With hybrid DFT (HSE06), we obtain for a F_O center in Cu2ScGaO4 (P-3m1, No. 164) (crystallographic site 2d, x/a = 1/3, y/b = 2/3, z/c = 0.09) an ε(0/+1) − Ev of 2.46 eV and an Ec − ε(0/+1) of 0.06 eV.
Calculations on C4H4O2 (P-1, No. 2) with rVV10 (remark: without LO-TO splitting) yield a highest optical phonon frequency at Γ of 3023 cm⁻¹.
Calculations on Pd3AuAl2 (P21/m) with DFT (r2SCAN) yield an occupation n_4d per Pd atom of 9.4, a Pd 4d-band center vs. EF (occupied states) of -3.43 eV, an occupation n_5d per Au atom of 9.6, an Au 5d-band center vs. EF (occupied states) of -5.23 eV, an occupation n_3p per Al atom of 2.1 and an Al 3p-band center vs. EF (occupied states) of -4.07 eV.
Calculations on Be2GeSiP4(123) (I-4, No. 82) with r²SCAN+rVV10 (remark: may be polar) yield a specific surface energy of 1.50 J/m^2.
With r²SCAN with HSE06 band edges, we obtain for a Sc_Mg center in strontium magnesium tetrafluoride (Cmc21, No. 36) an ε(0/+1) − Ev of 8.05 eV, an Ec − ε(0/+1) of 1.08 eV, an ε(-1/0) − Ev of 8.68 eV and an Ec − ε(-1/0) of 0.44 eV.
Calculations on Cu2Fe5Pd (Imm2, No. 44) with HISS yield a calculated band gap of 0.00 eV.
Calculations on a neutral V_Mo center in WMo (Cmmm, No. 65) (under molybdenum-rich conditions) with DFT (r2SCAN) yield a defect formation energy of 3.35 eV.
With r²SCAN+rVV10 with HSE06 band edges, we obtain for a V_Al center in AgAl3As2Te2 (P-4m2, No. 115) (2f site at (0.5, 0.5, 0.28)) a number of unpaired spins in charge state +1 of 0.00 and a number of unpaired spins in charge state -3 of 0.00.
Calculations on In3GaTe4 (I-42m) with r²SCAN+rVV10 yield a D(EF) with spin-orbit interaction of 0.03 per eV per atom.
Calculations on titanium oxydifluoride (C2221, No. 20) with r²SCAN+rVV10 yield a c-axis hole mass mh,c of 4.0 m0, an effective mass of holes in the a direction of 17 m0 and a hole effective mass along the b axis of 21 m0.
Calculations on LaTeSe2O (P4/nmm, No. 129) ((001) biaxial strain, ε = +2.25%) with r²SCAN+rVV10 yield an average DOS within approximately ±0.2 eV of the Fermi level of 0.173 states/eV per atom.
With r²SCAN+rVV10, we obtain for Li2In2Te3Se (C2, No. 5) an unsigned quadrupole coupling constant (QCC) of In of 21.5 MHz, a position of the highest-frequency peak in the indium NQR spectrum of 3.56 MHz, a Vzz at the Se nucleus of -22.6 ×10²¹ V/m² and a (Vxx − Vyy)/Vzz at the Se site of 0.74.
With r²SCAN+rVV10, we obtain for glassy Zr0.6Ta0.4O2.2 (remark: a learned potential made the glass) a harmonic specific heat at 100 K of 0.147 J/g·K, a harmonic specific heat at 150 K of 0.226 J/g·K, a harmonic specific heat at 200 K of 0.287 J/g·K, a harmonic specific heat at 250 K of 0.334 J/g·K, a harmonic specific heat at room temperature of 0.368 J/g·K and a harmonic specific heat at 400 K of 0.411 J/g·K.
With HSE06+SOC, we obtain for holes in SrLa2HfO6 (R3) a Seebeck coefficient at 900 K and a carrier concentration of 1e+18 cm⁻³ of 848 μV K⁻¹, a Seebeck coefficient at 900 K and a carrier concentration of 1e+19 cm⁻³ of 650 μV K⁻¹, a Seebeck coefficient at 900 K and a carrier concentration of 1e+20 cm⁻³ of 452 μV K⁻¹ and a Seebeck coefficient at 900 K and a carrier concentration of 1e+21 cm⁻³ of 254 μV K⁻¹.
Calculations on CaAuScTe3 (P21/m, No. 11) with r²SCAN shifted to the HSE06 gap+SOC yield a static refractive index n(0) of 3.55, an electronic dielectric constant of 12.6, a refractive index at 589 nm of 3.98, a static electronic birefringence of 0.685, an optical anisotropy Δn (589 nm) of 0.325 and an E_onset (direct absorption, α = 1/μm) of 0.54 eV.
Calculations on Eu3(SeO3)2Cl2 (C2, No. 5) with DFT (r2SCAN) yield a heat of formation of -2.20 eV atom⁻¹.
With PET-OMat-S (machine-learned potential), we obtain for a Rh_Hf center in cubic trihafnium tetranitride (1 of 12 replaced) a ΔE_sub of 6.23 eV.
With hybrid DFT (HSE06), we obtain for Rb2CaZn2S4 (C2/m, No. 12) a heat of formation of -1.39 eV atom⁻¹.
Calculations on SrIn2Ge (P21/m, No. 11) with DFT (r2SCAN) yield an occupation n_5s per In atom of 1.3, an In 5s-band center vs. EF (occupied states) of -5.53 eV, an occupation n_5p per In atom of 2.2, an In 5p-band center vs. EF (occupied states) of -2.98 eV, an occupation n_4s per Ge atom of 1.4 and a Ge 4s-band center vs. EF (occupied states) of -8.68 eV.
With SCAN+rVV10, we obtain for Te4As3PSe2 (Cm, No. 8) a calculated band gap of 0.44 eV.
Calculations on Pd6SiSb(210) (Pmc21, No. 26) with DFT (r2SCAN) yield a specific surface energy of 1.19 J/m^2.
With r²SCAN+U, we obtain for Bi2MgVO6 (P21/c, No. 14) a heat of formation of -2.04 eV atom⁻¹.
Calculations on Y4Ir3Cu (P4/mmm, No. 123) with DFT (r2SCAN) yield an atomisation energy per atom including spin-orbit effects of 5.63 eV atom⁻¹.
With r²SCAN+rVV10, we obtain for BaTeS3 (Pnma, No. 62) a c-axis hole mass mh,c of 0.75 m0, a hole effective mass along the b axis of 1.1 m0 and an effective mass of holes in the a direction of 6.2 m0.